DFT results

Se6SnTa3 (No. 193) by hybrid DFT (HSE06) -> calculated band gap in the presence of spin-orbit coupling 0.00 eV
La2Rh2Au (Cmmm) by DFT (r2SCAN) -> total e–ph coupling constant 0.66, Σλ_ν/λ for the three lowest phonon branches (ν = 1–3) 47 %, critical temperature for superconductivity 1.6 K, anisotropic superconducting transition temperature 2.3 K, McMillan T_c 1.8 K, T_c^AD 1.8 K
Ta2Cr2C3 (R-3m), no spin by DFT (r2SCAN) -> volumetric mass density 11.11 g cm⁻³, E_coh 6.82 eV per atom, total density of states (TDOS) at E_F 0.481 per eV per atom
CuMnP4Si2 (No. 82) by DFT (r2SCAN) -> bulk modulus 90 GPa
RhSr8Zn2 (No. 12) by r²SCAN+rVV10 -> number of 4d electrons per rhodium atom in filled states 9.1, occupied Rh 4d band center relative to the Fermi level -1.91 eV, number of 3d electrons per zinc atom in filled states 10, occupied Zn 3d band center relative to the Fermi level -7.41 eV
ordered Hf0.5Zr0.5SnO4 (No. 71) by DFT (LDA) -> hole conductivity effective mass (directional harmonic mean) 1.659 m_0
a-(Ta2O5)0.602(Al2O3)0.25(TiO2)0.148 by r²SCAN+rVV10 (remark: a learned potential made the glass) -> harmonic heat capacity at 500 K 0.420 J g⁻¹ K⁻¹, harmonic heat capacity at 600 K 0.438 J g⁻¹ K⁻¹
AuS3Se4Y8 (No. 166) by DFT (r2SCAN) -> ρλ along the worst axis 30.6 ×10⁻¹⁶ Ω m²
Au5GaZn6 (No. 65) by DFT (r2SCAN) -> nearest-neighbour bond length d(Au–Zn) 2.68 angstrom, nearest-neighbour bond length d(Zn–Ga) 2.76 angstrom
CaPd2Sr4 (No. 46) by DFT (r2SCAN) -> mean Bader charge on strontium atoms 1.00 e, mean Bader charge on calcium atoms 0.43 e, mean Bader charge on palladium atoms -2.21 e
ordered PbZr0.75Ti0.25O3 (No. 1), H in an interstitial position (H(i)) by hybrid DFT (HSE06) (remark: further charges may be stable) -> trap level E_t − E_v (+/-) 3.32 eV, trap depth E_c − E_t (+/-) 0.65 eV
IrSi64 (No. 215) by DFT (r2SCAN) -> Ir spin moment magnitude (with SOC) 0.27 Bohr magnetons, net spin magnetic moment including spin–orbit interaction 0.85 μB per formula unit
beta-SnTe, under biaxial strain of +2% in the (111) plane by LDA+SOC -> calculated VBM–CBM gap 0.00 eV [measured: unstrained SnTe (NaCl type, Fm-3m): band gap = 0.18 eV (300 K)]
CaMgPSbSr (No. 36) by r²SCAN and r²SCAN+rVV10 (remark: signs depend on the cell's orientation) -> bare electronic contribution to r33 0.53 pm/V, bare electronic contribution to r42 -0.52 pm/V, bare electronic contribution to r51 0.47 pm/V, bare electronic contribution to r13 0.48 pm/V, bare electronic contribution to r23 -0.55 pm/V
GeRbSe4Sm (No. 19) by r²SCAN+rVV10 -> number of 4p electrons per selenium atom in filled states 4.6, band center ε_4p − E_VBM of occupied Se states -1.83 eV
layered LiVO2 (R-3m) by r²SCAN0 -> lattice parameter a 2.919 angstrom, unit-cell edge length c 14.396 angstrom [measured: a = 2.83, c = 14.87 Å (298 K)]
Na3Bi2O6 (P2) by DFT (r2SCAN) -> calculated VBM–CBM gap 0.52 eV
CdF6Hg2 (No. 136) by r²SCAN shifted to the HSE06 gap -> ordinary index n_o at 589 nm (E ⊥ c) 1.67, index of refraction for c-polarized light (589 nm) 1.69
CuIr4Ni3 (No. 2) by DFT (r2SCAN) -> electronic DOS in a window of about ±0.4 eV centered on the Fermi energy 1.226 states/eV per atom, energy relative to the Fmm2 ordering -1.540 meV per atom
K3Na2P3Sn (No. 64), Ni replacing Sn (Ni(Sn)), growth conditions most conducive to defect formation by r²SCAN+rVV10 with HSE06 band edges -> energy of formation for net charge +3 with the electron chemical potential at the VBM 0.95 eV, energy of formation for net charge +2 with the electron chemical potential at the VBM 0.82 eV, energy of formation for net charge +1 with the electron chemical potential at the VBM 1.18 eV, energy of formation for net charge 0 with the electron chemical potential at the VBM 1.82 eV, energy of formation for net charge -1 with the electron chemical potential at the VBM 2.77 eV, energy of formation for net charge -2 with the electron chemical potential at the VBM 4.60 eV
Ge3Pt2 (No. 194) by DFT (r2SCAN) -> spectral width of the hyperbolic regime 0.00 eV, mean imaginary dielectric constant ε₂ due to interband transitions at wavelengths of 800 to 2500 nm 37
kermesite (OS2Sb2), (1-10) facet, outermost layer S, subsurface a half layer of Sb, SbO and S by r²SCAN+rVV10 -> surface energy γ 0.43 J/m2
Cl6UY (No. 148) by r²SCAN+U -> ΔE to next VB (same spin) 0.00 eV, absolute energy difference between the majority- and minority-spin VBMs 2.96 eV
Cr5CuSe8 (No. 216), calculated at 600 K by DFT (r2SCAN) -> median free path of the heat carriers 24 nm, median phonon group velocity (heat-carrying modes) 2.2 km/s, median τ of heat-carrying phonons 10 ps
AgLaSSe2Sr (No. 63), N replacing Se (N(Se)) by r²SCAN+rVV10 with HSE06 band edges (remark: further charges may be stable) -> trap level E_t − E_v (0/-) 0.59 eV, trap depth E_c − E_t (0/-) 1.72 eV
a-SiO2–GeO2 (57 mol% SiO2, 43 mol% GeO2) by r²SCAN with HSE06's shift (remark: a learned potential made the glass) -> calculated E_g (Tauc) 5.870 eV, refractive index n at λ = 633 nm 1.528
O2RbYb (No. 166), (10-14) facet, outermost layer O, subsurface RbYb, from the bulk band edges by DFT (r2SCAN) -> surface electron affinity χ 2.34 eV
K2Na2O4Si (No. 12) by DD-r²SCANH -> calculated VBM–CBM gap 3.14 eV
Mg7Al3 (C2/m) by DFT (r2SCAN) -> mean Bader charge on magnesium atoms 1.25 e, mean Bader charge on aluminum atoms -2.92 e
PtTi5Zn2 (No. 139) by DFT (r2SCAN) -> enthalpy of formation -0.38 eV per atom
CrIrTa2 (No. 123), P = 4 GPa by DFT (r2SCAN) (remark: without LO-TO splitting) -> highest phonon wavenumber at q = 0 (without LO–TO splitting) 288 cm-1
Cd3Te2S (P3m1), electrons by HSE06 with spin–orbit coupling -> (PF/τ)_max (300 K) 1.4 ×10¹⁰ W/(m K² s), (PF/τ)_max (600 K) 3.8 ×10¹⁰ W/(m K² s), (PF/τ)_max (900 K) 6.9 ×10¹⁰ W/(m K² s)